DFT results

formula, space group, system, method, calculated band gap E_g [eV], experiment
tetragonal AgCNH₂S₂, I4̄2d, -, hybrid DFT (HSE06), 2.96, -
orthorhombic Ca₂GeSiSr₂, Imma, +3% biaxial strain in the (001) plane, hybrid DFT (HSE06), 1.10, -
ScRuSn, I4/mmm, -, DFT (r2SCAN), 0.00, -
cubic carbon ditelluride (CTe₂), Pa3̄, -, DFT-LDA, 0.83, -
rhombohedral FeMoTi₃V₃, R3, 1 + 1 superlattice, hybrid DFT (HSE06), 0.00, -
FeP4, C2221, -, DFT-LDA, 0.81, "FeP4 (monoclinic, P21/c): band gap 0.32 eV (300 K, thermal gap, twice the resistivity activation energy, resistivity vs temperature)"
cubic Cd₃OSn, Pm3̄m, -, AM05, 0.00, -
trigonal SSe₂TeZr₂, P3m1, -, DFT (r2SCAN), 0.00, -